DFT results

* Mo2RuSe4 in P-1: Boltzmann equation in r²SCAN+rVV10 wave-like tunneling fraction of the lattice thermal conductivity at 300 K from the Boltzmann transport equation with r2SCAN 0.67 %, max-to-min anisotropy ratio of the phonon thermal conductivity at 300 K from r²SCAN BTE calculations 1.24, worst-direction phonon thermal conductivity k_ph at 300 K (Boltzmann transport, r2SCAN) 8.97 W m-1 K-1, r2SCAN BTE mode-averaged phonon linewidth normalized by frequency at 300 K 0.48 %, average lattice thermal conductivity at 300 K (r2SCAN+rVV10) 10.14 W m-1 K-1